Calculated properties

CaLaC (calcium lanthanum carbide) (C2/m) by r2SCAN -> energy of cohesion 4.73 eV/atom, density 3.36 g/cm^3
Rb2PoCl4 (I4/mmm) by r2SCAN+rVV10 -> energy of cohesion 2.99 eV/atom, density 3.71 g/cm^3, ΔE_f with SOC -1.678 eV/atom
Sr-La-Rh compound Sr2LaRh (P4/nmm) by r2SCAN -> energy of cohesion 3.59 eV/atom, density 4.35 g/cm^3
Np2O2Cl4F (Cmmm) by r2SCAN -> energy of cohesion 4.93 eV/atom, density 5.22 g/cm^3, ΔE_f with SOC -2.739 eV/atom
Ba-Cu-Ag compound Ba2CuAg (R3m) by r2SCAN+rVV10 -> energy of cohesion 3.04 eV/atom, density 4.89 g/cm^3
K2CaNpTe4 (potassium calcium neptunium telluride) (P2/m) by r2SCAN+rVV10 -> energy of cohesion 3.81 eV/atom, density 5.00 g/cm^3, ΔE_f with SOC -1.429 eV/atom